ZnInF3 in Cmcm | HSE06 + spin-orbit coupling | undoped a-axis Seebeck coefficient at 600 K 9 μV/K | undoped a-axis Seebeck coefficient at 900 K -13 μV/K | intrinsic Seebeck coefficient along the b axis at 600 K 30 μV/K | intrinsic Seebeck coefficient along the b axis at 900 K 31 μV/K | c-axis Seebeck coefficient α_c (undoped, T = 600 K) -27 μV/K | c-axis Seebeck coefficient α_c (undoped, T = 900 K) -20 μV/K
InIrS₃ (indium iridium sulfide) in R-3, temperature: 300 | HSE06 hybrid DFT | κ_L along the highest-κ_L direction (BTE, HSE06, 300 K) 10.17 W/(m·K) | isotopically pure mean κ_L at 300 K (HSE06, BTE) 8.88 W/(m·K) | four-phonon scattering rate normalized to the total rate for heat-carrying phonons at 300 K (BTE at the HSE06 level) 7.5 % | phonon MFP at 50% of cumulative κ_L at 300 K from the HSE06 Boltzmann transport equation 95.0 nm | BTE-calculated a-axis lattice thermal conductivity κ_L at T = 300 K at the HSE06 level 10.17 W/(m·K) | lattice thermal conductivity along the b axis at 300 K from the Boltzmann transport equation with HSE06 10.17 W/(m·K)
Pd₃S₈ (palladium sulfide) in R-3 | r2SCAN meta-GGA | Pd-4d N(E_F) per eV per Pd atom 0.51 | S-3p N(E_F) per eV per S atom 0.31
monolayer ZrS2 on Td-WTe2 | r²SCAN+rVV10 with HSE06 band edges (remark: this method failed a lab check: a barrier's change between two contacts, against spectra) | electron injection barrier 0.263 eV | hole injection barrier 1.72 eV
R-3m NiCl2(0001) on Pm-3m BaSnO3(100) | r²SCAN+rVV10 with HSE06 band edges | valence band lineup (NiCl₂ measured from BaSnO₃) -1.61 eV | conduction band lineup (NiCl₂ measured from BaSnO₃) 0.0433 eV
Na2NiF5 in C2/c | r²SCAN+U shifted to the HSE06 gap | refractive index at 589 nm for light polarized along c 1.44 | index of refraction along b at a wavelength of 589 nm 1.54 | n(589 nm) for E ⊥ bc 1.55
Ni₃GaP₃ (nickel gallium phosphide) in Cm | r²SCAN+rVV10 | total magnetic moment per atom 0.0 μB/atom
As1 Ni5 Si1 in P4/mmm, +0.5% uniaxial deformation along [001] | PET-OMat-S (machine-learned potential) | lowest q = 0 optical phonon frequency ν_opt (minus sign if imaginary) 137.5 cm-1
Al2 Ir3 Mn3 Ta3 Tl1 in Imm2, -2.25% biaxial strain in (001), no Poisson relaxation | r2SCAN meta-GGA | strain energy per atom 27.09 meV per atom | mean biaxial stress (tension positive) -13.89 GPa
Ba-Cu-Zn compound Ba₂CuZn in Amm2 | r2SCAN meta-GGA | width of the hyperbolic region 0.00 eV | average interband ε₂ between 800 and 2500 nm 37
AuAl₂ (111) contact to monolayer WSSe (S side down) | r²SCAN+rVV10 | unrelaxed work of separation W_sep 0.583 J m⁻² | height of the monolayer above the substrate surface 2.525 Å | work function Φ of the contact 4.437 eV | change in E_vac after adding the 2D layer -0.611 eV
SrPbTeO6 in P-31c | r2SCAN meta-GGA | Pb 6s orbital occupancy per atom 0.9 | barycentre of the filled part of the Pb 6s band referenced to the valence band edge E_v -6.66 eV | Pb 6p orbital occupancy per atom 0.9 | barycentre of the filled part of the Pb 6p band referenced to the valence band edge E_v -3.19 eV | Te 5s orbital occupancy per atom 0.7 | barycentre of the filled part of the Te 5s band referenced to the valence band edge E_v -8.95 eV